Calculated properties

We ran Boltzmann equation in r2SCAN+U on trigonal Nb2O9V4 (P-3c1) (temperature: 300, grain: 50) and found that its mean phonon Γ/ω at 300 K (r2SCAN+U BTE) is 1.81 % and its wave-like tunneling fraction of the lattice thermal conductivity at 300 K from the Boltzmann transport equation with r2SCAN+U is 5.78 %.